1. SrNiPdSn2 in I-4m2, 119Sn Mössbauer spectrum: r²SCAN isomer shift against CaSnO3 or SnO2 (Sn) 1.86 mm/s, quadrupole splitting (Sn) -1.00 mm/s, field gradient Vzz (Sn) 12.0 ×10²¹ V/m², field gradient's asymmetry (Sn) 0.16
2. cubic SnAuTm in #216, 119Sn Mössbauer spectrum: r²SCAN isomer shift against CaSnO3 or SnO2 (Sn) 1.69 mm/s, quadrupole splitting (Sn) 0.00 mm/s